Simulation summary

Compound & Space group & Theory & Unit cell volume [Å³] & Number of formula units Z \\
\hline
α-MoCl3 & C2/m & rVV10 & 363.6 & 4 \\